Calculations on Zn4TeSe3 in #215 with r2SCAN+SOC yield a undoped carriers of each sign (900 K) of 2.9e+15 per cm³.

Calculations on Ba2SrSnSe4 in #10 with r2SCAN+rVV10 yield an energy above hull of 61 meV/atom, a cohesive energy of 4.45 eV/atom, a density of 5.11 g/cm³ and a formation energy with spin-orbit coupling of -1.864 eV/atom.

Calculations on SrCuSb2O5 in #1 with r2SCAN meta-GGA yield a volume of 16.4 Å³/atom.

With r2SCAN meta-GGA, we obtain for Zn2STe in #156 ((11-20) plane strained biaxially by -1.2%) a lowest optical phonon at the zone centre (negative if imaginary) of 29.45 cm⁻¹.

Calculations on CuNi3O4 in #65 (evaluated at temperature T = 300 K) with r2SCAN+U yield a median free path (heat carriers) of 71 nm, a median speed (heat carriers) of 3.3 km/s and a median lifetime (heat carriers) of 16 ps.

Calculations on electrons in Ba4Mg(CN2)4F2 in P21/c with HSE06+SOC yield a Seebeck coefficient at 900 K (doping 1e+18 per cm³) of -731 μV/K, a Seebeck coefficient at 900 K (doping 1e+19 per cm³) of -533 μV/K, a Seebeck coefficient at 900 K (doping 1e+20 per cm³) of -335 μV/K and a Seebeck coefficient at 900 K (doping 1e+21 per cm³) of -146 μV/K.

Calculations on Cs2Rb2PtO4 in #12 with r2SCAN meta-GGA yield a net moment of 0.00 μB/atom.

With r2SCAN meta-GGA, we obtain for Ni2Bi3 in #12 a density of 11.32 g/cm³, an energy above competing phases of 87 meV/atom, a cohesive energy of 3.14 eV/atom and a states at Fermi level of 0.52 per eV per atom.

Calculations on Rh2Al2Sn in #164 with MS-PBEl yield a density of states within about 0.2 eV of the Fermi level of 0.423 states/eV per atom.

Calculations on NbWMo in #42 with r2SCAN meta-GGA yield a bulk modulus of 252 GPa.

With r2SCAN+rVV10 shifted to the HSE06 gap, we obtain for WMo2Se2S4 in #156 a refractive index at 589 nm (across c) of 4.88 and a refractive index at 589 nm (along c) of 3.15.

With PET-MAD-S 1.6 (machine-learned potential), we obtain for La2GaTe in #166 a volume of 33.0 Å³/atom.

With r2SCAN+rVV10, we obtain for Y2In3NpTe6 in #12 a volume of 33.8 Å³/atom.

Calculations on Hf3Mo2Au in P4/mmm with r2SCAN meta-GGA yield a states at the Fermi level of 0.84 per eV per atom.

With r2SCAN+rVV10, we obtain for Eu2TeBr2 in #166 a mean Bader charge (Eu) of 1.47 e, a mean Bader charge (Te) of -1.39 e and a mean Bader charge (Br) of -0.77 e.

Calculations on HfNi12Al3 in #123 with r2SCAN meta-GGA yield an electrons per atom (filled shells, Hf 5d) of 3.3, a band centre from the Fermi level (filled shells, Hf 5d) of -3.25 eV, an electrons per atom (filled shells, Ni 3d) of 8.9, a band centre from the Fermi level (filled shells, Ni 3d) of -2.05 eV, an electrons per atom (filled shells, Al 3p) of 2.4 and a band centre from the Fermi level (filled shells, Al 3p) of -4.33 eV.

With r2SCAN meta-GGA, we obtain for Cu2ZnSiSeS3 in #8 an electronic permittivity by r2SCAN of 7.10.

With DFT (PBEsol), we obtain for Ti3NbC2N2 in #160 (uniaxial strain ε = -3% along [11-20]) a calculated band gap of 0.00 eV.

With r2SCAN meta-GGA, we obtain for Zr3Ge4 in #63 a volume of 18.8 Å³/atom.

With r2SCAN+SOC, we obtain for Pd5SnSi in #123 (remark: The undoped crystal's own electrons and holes change the coefficient by 10 μV/K or more up to 10²⁰ per cm³ at 300 K, up to 10²¹ at 600 K and up to 10²¹ at 900 K, and the second set's often at heavier doping and lower temperature too. Those values hang on the overlap, and on giving electrons and holes the same relaxation time) a undoped Seebeck coefficient (300 K) of 4 μV/K, a undoped Seebeck coefficient (600 K) of 7 μV/K and a undoped Seebeck coefficient (900 K) of 9 μV/K.

With r2SCAN meta-GGA, we obtain for Hf2TaC3 in C2/m an energy of formation of -0.99 eV/atom.

With r2SCAN meta-GGA, we obtain for CsCr5S8 in #12 (remark: not the ground state) a largest spin moment on one atom of 2.927 μB.

With r2SCAN with HSE06 band edges, we obtain for the V(O) defect in scheelite SrWO4 in #88 (remark: further charges may be stable) a unpaired electrons (charge +2) of 0.00, a unpaired electrons (charge +1) of 1 and a unpaired electrons (charge 0) of 0.00.

With r2SCAN with HSE06 band edges, we obtain for the C(O) defect in Gd2S3-type Y2O3 in #62 (Wyckoff position 4c at (0.13, 0.25, 0.78)) (remark: further charges may be stable) a transition level above valence band (-1/-2) of 3.50 eV and a transition level below conduction band (-1/-2) of 0.78 eV.

Calculations on Y2Zn5Ga in #63 with r2SCAN meta-GGA yield a colour CIELAB (L*) of 77, a colour CIELAB (a*) of 3, a colour CIELAB (b*) of 3 and a colour CIELAB (C*) of 5.

Calculations on Zn2Cd3SSe4 in #44 with PET-OMat-S (machine-learned potential) yield an energy of formation of -0.66 eV/atom.

With the study of a defect in DD-RSH-CAM (in r2SCAN+rVV10's lattice), we obtain for interstitial H in (N2)(N2O4) in P21/c an interstitial hydrogen's donor level below the conduction-band bottom, by DD-RSH-CAM of 5.62 eV, a defect's acceptor level by DD-RSH-CAM, above the valence-band top of 7.01 eV, a defect's deepest level by DD-RSH-CAM, from the nearer band edge of 3.07 eV and a formation energy of interstitial H⁺ at the valence-band top, from H2 gas, by DD-RSH-CAM of -3.31 eV.

With r2SCAN meta-GGA, we obtain for Sc6Rh5Si in Cmmm a wavelength (dip in reflectance) of 480 nm and a reflectance (dip in reflectance) of 30 %.

With SevenNet-0 (machine-learned potential), we obtain for LaAu5 in #216 a shear modulus (Hill average) of 15.18 GPa, a Young's modulus (Hill average) of 43.45 GPa, an elastic constant C11 of 118.9 GPa, an elastic constant C12 of 97.65 GPa, an elastic constant C44 of 19.26 GPa and a Poisson's ratio (Hill average) of 0.431.

Calculations on Ar in Pm-3n with HSE06+D3 (remark: without LO-TO splitting) yield a top optical phonon of 87 cm-1.

With r2SCAN with HSE06 band edges, we obtain for the Zr(La) defect in hexagonal La2O3 in #164 (growth conditions most conducive to defect formation) (remark: further charges may be stable) a formation energy with Fermi level at valence band top (charge +1) of -3.14 eV and a formation energy with Fermi level at valence band top (charge -1) of 6.28 eV.

Calculations on RuIrCu in #129 with r2SCAN meta-GGA yield a shear modulus of 143 GPa, a Young's modulus of 364 GPa, a Poisson ratio of 0.27, a density of 15 g/cm³, a hydrostatic bulk modulus of 259 GPa and a universal anisotropy index of 0.41.